When Mg3Se4 in P-421m is calculated with r²SCAN+rVV10 with the gap of HSE06, with independent particles, the film k at 193 nm is 1.74 and the Re(ñ) of the film at 193 nm is 2.48.
When stibioclaudetite (SbAsO3) in P2_1/c, No. 14 is calculated with r²SCAN+rVV10 with the gap of HSE06, with independent particles, the film k at 193 nm is 1.17 and the Re(ñ) of the film at 193 nm is 2.37.